{"compound": "O4 Sr1 Tl2", "space_group": "Pnma", "method": "r2SCAN meta-GGA", "vibrational entropy (50 K) [J/(mol K)]": 20.3, "vibrational entropy (100 K) [J/(mol K)]": 61.6, "vibrational entropy (200 K) [J/(mol K)]": 136.5, "vibrational entropy (298 K) [J/(mol K)]": 193.9, "vibrational entropy (600 K) [J/(mol K)]": 306.6, "vibrational entropy (1000 K) [J/(mol K)]": 394.1}
{"compound": "Mn1 O6 Sn2 Zn1", "space_group": "R3", "method": "r2SCAN+U", "vibrational entropy (50 K) [J/(mol K)]": 12, "vibrational entropy (100 K) [J/(mol K)]": 48, "vibrational entropy (200 K) [J/(mol K)]": 129, "vibrational entropy (298 K) [J/(mol K)]": 199, "vibrational entropy (600 K) [J/(mol K)]": 351, "vibrational entropy (1000 K) [J/(mol K)]": 473}
{"compound": "rubidium tetraperoxotantalate (Rb3Ta(O2)4)", "space_group": "I-42m", "method": "r2SCAN meta-GGA", "vibrational entropy (50 K) [J/(mol K)]": 55, "vibrational entropy (100 K) [J/(mol K)]": 132, "vibrational entropy (200 K) [J/(mol K)]": 252, "vibrational entropy (298 K) [J/(mol K)]": 341, "vibrational entropy (600 K) [J/(mol K)]": 524, "vibrational entropy (1000 K) [J/(mol K)]": 670}
{"compound": "In2 Pt1 Sr1", "space_group": "Cmcm", "method": "r2SCAN meta-GGA", "vibrational entropy (50 K) [J/(mol K)]": 29.6, "vibrational entropy (100 K) [J/(mol K)]": 77.6, "vibrational entropy (200 K) [J/(mol K)]": 140.0, "vibrational entropy (298 K) [J/(mol K)]": 178.4, "vibrational entropy (600 K) [J/(mol K)]": 247.6, "vibrational entropy (1000 K) [J/(mol K)]": 298.4}
{"compound": "Co2 O3 Te1", "space_group": "C2/c", "method": "r2SCAN+U", "vibrational entropy (50 K) [J/(mol K)]": 16.2, "vibrational entropy (100 K) [J/(mol K)]": 46.8, "vibrational entropy (200 K) [J/(mol K)]": 103.8, "vibrational entropy (298 K) [J/(mol K)]": 149.4, "vibrational entropy (600 K) [J/(mol K)]": 243.0, "vibrational entropy (1000 K) [J/(mol K)]": 316.8}
{"compound": "Hf3 O8 Zr1", "space_group": "P1", "method": "r2SCAN meta-GGA", "vibrational entropy (50 K) [J/(mol K)]": 12, "vibrational entropy (100 K) [J/(mol K)]": 50, "vibrational entropy (200 K) [J/(mol K)]": 139, "vibrational entropy (298 K) [J/(mol K)]": 221, "vibrational entropy (600 K) [J/(mol K)]": 398, "vibrational entropy (1000 K) [J/(mol K)]": 544}
{"compound": "Ga4 O8 Si1", "space_group": "C2/m", "method": "r2SCAN meta-GGA", "vibrational entropy (50 K) [J/(mol K)]": 6, "vibrational entropy (100 K) [J/(mol K)]": 39, "vibrational entropy (200 K) [J/(mol K)]": 122, "vibrational entropy (298 K) [J/(mol K)]": 202, "vibrational entropy (600 K) [J/(mol K)]": 386, "vibrational entropy (1000 K) [J/(mol K)]": 541}
{"compound": "Os1 P1 S1", "space_group": "P21/c", "method": "r2SCAN meta-GGA", "vibrational entropy (50 K) [J/(mol K)]": 2.4, "vibrational entropy (100 K) [J/(mol K)]": 12.0, "vibrational entropy (200 K) [J/(mol K)]": 37.5, "vibrational entropy (298 K) [J/(mol K)]": 60.0, "vibrational entropy (600 K) [J/(mol K)]": 107.1, "vibrational entropy (1000 K) [J/(mol K)]": 144.0}
{"compound": "Ag1 Al2 Cu1 Te4", "space_group": "I-4", "method": "r2SCAN+rVV10", "vibrational entropy (50 K) [J/(mol K)]": 56.0, "vibrational entropy (100 K) [J/(mol K)]": 132.0, "vibrational entropy (200 K) [J/(mol K)]": 240.8, "vibrational entropy (298 K) [J/(mol K)]": 313.6, "vibrational entropy (600 K) [J/(mol K)]": 448.8, "vibrational entropy (1000 K) [J/(mol K)]": 549.6}
{"compound": "MgMnSnO4", "space_group": "Imma", "method": "r2SCAN+U", "vibrational entropy (50 K) [J/(mol K)]": 6.3, "vibrational entropy (100 K) [J/(mol K)]": 26.6, "vibrational entropy (200 K) [J/(mol K)]": 79.1, "vibrational entropy (298 K) [J/(mol K)]": 127.4, "vibrational entropy (600 K) [J/(mol K)]": 233.1, "vibrational entropy (1000 K) [J/(mol K)]": 318.5}
{"compound": "C1 Pb1 Ti2", "space_group": "P63/mmc", "method": "r2SCAN meta-GGA", "vibrational entropy (50 K) [J/(mol K)]": 9.2, "vibrational entropy (100 K) [J/(mol K)]": 30.0, "vibrational entropy (200 K) [J/(mol K)]": 69.2, "vibrational entropy (298 K) [J/(mol K)]": 100.0, "vibrational entropy (600 K) [J/(mol K)]": 162.8, "vibrational entropy (1000 K) [J/(mol K)]": 212.0}
{"compound": "K2 O12 P4 Sr1", "space_group": "I-4", "method": "r2SCAN meta-GGA", "vibrational entropy (50 K) [J/(mol K)]": 34, "vibrational entropy (100 K) [J/(mol K)]": 110, "vibrational entropy (200 K) [J/(mol K)]": 251, "vibrational entropy (298 K) [J/(mol K)]": 365, "vibrational entropy (600 K) [J/(mol K)]": 619, "vibrational entropy (1000 K) [J/(mol K)]": 840}